At the BEEF-vdW level, LuNi₄Cd [F4̄3m] shows a cell volume V of 346.8 Å³ and a number of formula units Z of 4.
According to r2SCAN, Cr4Ni [Fmmm] has a cell volume V of 249.0 Å³ and a number of formula units Z of 4.